With r2SCAN+rVV10, we obtain for InGaO3(11-20) [P6_3/mmc] deposited on BaTiO3(11-20) [R3m] an ideal work of separation (W_sep) of 1.43 J/m², a minimum atom–atom distance between film and substrate of 1.89 Å and an interface dipole of -0.22 eV.